r2SCAN+rVV10 gives the (0001) surface of Zn2GaCr3Te8 in R-3m (ending in half a plane of Ga over Zn) a surface energy γ of 0.51 J m⁻².
r²SCAN gives rock salt VN(210) (terminated by VN over VN) a surface energy γ of 1.65 J m⁻².
r2SCAN+rVV10 gives NiSrAs2(111) in Cmcm, no. 63 (spin polarization neglected) a surface energy γ of 0.88 J m⁻².
r²SCAN predicts that Pd2LaO4(110) in I41/a, no. 88 has a surface energy γ of 1.41 J m⁻².
r²SCAN predicts that RhNiB(001) in C2/m, no. 12 (spin polarization neglected) has a surface energy γ of 2.36 J m⁻².
r²SCAN predicts that the (001) surface of CdZn2Ge3As2P4 in I-42d has a surface energy γ of 0.76 J m⁻².
r²SCAN gives a (100)-oriented surface of pirquitasite (SnZnAg2S4) in I-4, no. 82 a surface energy γ of 0.54 J m⁻².
r2SCAN+rVV10 gives Zr3SrN4(100) in Pm-3m, no. 221 a surface energy γ of 0.94 J m⁻².
DFT-LDA predicts that Ni7HfAs2(100) in I4/mmm, no. 139 (7.4 Å slab) (remark: doubtful: it includes the strain energy of another functional's geometry) has a surface energy γ of 2.01 J m⁻².
WC gives the (10-10) surface of MgPb2Se3 in P-3m1 (7.2 Å film) (remark: doubtful: it includes the strain energy of another functional's geometry) a surface energy γ of 0.63 J m⁻².
r²SCAN gives SnTiO4(110) in P-421m, no. 113 a surface energy γ of 0.86 J m⁻².
r2SCAN+rVV10 gives the (01-11) surface of Mg4CdSe5 in P3m1 (remark: perhaps lowered by a distortion) a surface energy γ of 0.66 J m⁻².